Computed values

| Formula | Symmetry | Theory | Result |
|---|---|---|---|
| monoclinic KAlP4O12 | C2/m | r²SCAN | single-crystal elastic constant C46 -2.0 GPa |
| NaCaLaF6 | P3 | r²SCAN | single-crystal elastic constant C11 123 GPa; single-crystal elastic constant C12 49.5 GPa; single-crystal elastic constant C13 56.4 GPa; single-crystal elastic constant C33 140 GPa; single-crystal elastic constant C44 44.3 GPa; single-crystal elastic constant C14 -1.5 GPa |
| Cu2Mg2(PO4)2(OH)2·5H2O | C2/c | r2SCAN+rVV10 | single-crystal elastic constant C11 108 GPa; single-crystal elastic constant C12 48.7 GPa; single-crystal elastic constant C13 41.0 GPa; single-crystal elastic constant C22 117 GPa; single-crystal elastic constant C23 61.9 GPa; single-crystal elastic constant C33 141 GPa |
| La3Ru2Zn9 | Immm | r²SCAN | single-crystal elastic constant C11 153 GPa; single-crystal elastic constant C12 55.8 GPa; single-crystal elastic constant C13 62.4 GPa; single-crystal elastic constant C22 92.1 GPa; single-crystal elastic constant C23 55.8 GPa; single-crystal elastic constant C33 84.2 GPa |
| orthorhombic Sm3NiSi2 | Pnma | r²SCAN | single-crystal elastic constant C11 136 GPa; single-crystal elastic constant C12 51.3 GPa; single-crystal elastic constant C13 49.4 GPa; single-crystal elastic constant C22 137 GPa; single-crystal elastic constant C23 58.5 GPa; single-crystal elastic constant C33 96.7 GPa |
| tetragonal Cu15Ta3Nb2S20 | P-42m | r²SCAN | single-crystal elastic constant C11 98.7 GPa; single-crystal elastic constant C12 14.7 GPa; single-crystal elastic constant C13 14.7 GPa; single-crystal elastic constant C33 98.7 GPa; single-crystal elastic constant C44 20.2 GPa; single-crystal elastic constant C66 20.2 GPa |
| monoclinic lithium pyrophosphate | P2_1/c | r²SCAN | single-crystal elastic constant C46 -2.8 GPa |
| La3Rh2Ge4 | C2/m | r²SCAN | single-crystal elastic constant C11 129 GPa; single-crystal elastic constant C12 76.9 GPa; single-crystal elastic constant C13 53.7 GPa; single-crystal elastic constant C22 154 GPa; single-crystal elastic constant C23 42.7 GPa; single-crystal elastic constant C33 177 GPa |
| monoclinic Ca8Mg2Ir | C2/m | r²SCAN | single-crystal elastic constant C11 32.4 GPa; single-crystal elastic constant C12 18.3 GPa; single-crystal elastic constant C13 18.8 GPa; single-crystal elastic constant C22 40.7 GPa; single-crystal elastic constant C23 14.1 GPa; single-crystal elastic constant C33 42.6 GPa |
| orthorhombic Ba4Cu2Sc2O9 | Fmmm | r²SCAN | single-crystal elastic constant C44 36.5 GPa; single-crystal elastic constant C55 25.3 GPa; single-crystal elastic constant C66 61.7 GPa |
| gamma-brass Ag5Zn8 | - | r²SCAN | single-crystal elastic constant C11 179 GPa; single-crystal elastic constant C12 65.6 GPa; single-crystal elastic constant C44 51.0 GPa |
| triclinic BiInTa2O8 | P-1 | r²SCAN | single-crystal elastic constant C44 54.6 GPa; single-crystal elastic constant C55 76.8 GPa; single-crystal elastic constant C66 80.0 GPa; single-crystal elastic constant C14 20.2 GPa; single-crystal elastic constant C15 2.5 GPa; single-crystal elastic constant C16 10.2 GPa |